Simulation summary

Hf₂TiNi₂Pd₂As₄ [Pm, monoclinic] was studied in r²SCAN, where its average on-site force constant of Hf equals 163 N/m, its average on-site force constant of Ti equals 140 N/m, its average on-site force constant of Ni equals 131 N/m, its average on-site force constant of Pd equals 117 N/m and its average on-site force constant of As equals 176 N/m. Within r²SCAN, Na₂Zn(OH)₄ (sodium tetrahydroxyzincate) [P2₁/c, monoclinic] is found to have an average on-site force constant of Na of 59 N/m, an average on-site force constant of Zn of 200 N/m, an average on-site force constant of O of 351 N/m and an average on-site force constant of H of 272 N/m. Within r²SCAN+U, CaCr₂O₄ (calcium chromite) [Pnma, orthorhombic] is found to have an average on-site force constant of Ca of 164 N/m, an average on-site force constant of Cr of 351 N/m and an average on-site force constant of O of 221 N/m. Lu₇YO₁₂ [I2₁2₁2₁, orthorhombic] was studied in r²SCAN, where its average on-site force constant of Lu equals 258 N/m, its average on-site force constant of Y equals 268 N/m and its average on-site force constant of O equals 180 N/m. Within r²SCAN+rVV10, BaSrNI [R-3m, rhombohedral] is found to have an average on-site force constant of Ba of 79 N/m, an average on-site force constant of Sr of 81 N/m, an average on-site force constant of N of 62 N/m and an average on-site force constant of I of 49 N/m. Cu₂ZnGeTe₃S [Cm, monoclinic] was studied in r²SCAN+rVV10, where its average on-site force constant of Cu equals 75 N/m, its average on-site force constant of Zn equals 83 N/m, its average on-site force constant of Ge equals 163 N/m, its average on-site force constant of Te equals 132 N/m and its average on-site force constant of S equals 140 N/m. Within r²SCAN, NdAg2Ge2 [I4/mmm] is found to have an average on-site force constant of Nd of 77 N/m, an average on-site force constant of Ag of 75 N/m and an average on-site force constant of Ge of 125 N/m. Na₅Er₄Si₄O₁₆F [I-4, tetragonal] was studied in r²SCAN, where its average on-site force constant of Na equals 49 N/m, its average on-site force constant of Er equals 255 N/m, its average on-site force constant of Si equals 766 N/m, its average on-site force constant of O equals 283 N/m and its average on-site force constant of F equals 91 N/m. Within r²SCAN, ZnGa2Se4 [P-42m] is found to have an average on-site force constant of Zn of 98 N/m, an average on-site force constant of Ga of 152 N/m and an average on-site force constant of Se of 132 N/m. AgCd₂AlSe₄ [I-42m, tetragonal] was studied in r²SCAN+rVV10, where its average on-site force constant of Ag equals 47 N/m, its average on-site force constant of Cd equals 90 N/m, its average on-site force constant of Al equals 170 N/m and its average on-site force constant of Se equals 129 N/m. Within r²SCAN, cubic gadolinium(III) oxide is found to have an average on-site force constant of Gd of 232 N/m and an average on-site force constant of O of 148 N/m. Within r²SCAN, MgZn2WN4 [I-42m] is found to have an average on-site force constant of Mg of 161 N/m, an average on-site force constant of Zn of 141 N/m, an average on-site force constant of W of 786 N/m and an average on-site force constant of N of 286 N/m.